| formula | system | theory | remark | unpaired-electron count n_unp at a net charge of +3 | unpaired-electron count n_unp at a net charge of +2 | unpaired-electron count n_unp at a net charge of +1 | unpaired-electron count n_unp at a net charge of 0 | unpaired-electron count n_unp at a net charge of -1 |
|---|---|---|---|---|---|---|---|---|
| β-AlF3 | S substitutional on F, Wyck. 16h, x/a = 0.18, y/b = 0.11, z/c = 0.53 | r2SCAN with HSE06 band edges | further charges may be stable | 0.00 | 1 | 0.00 | 1 | 0.00 |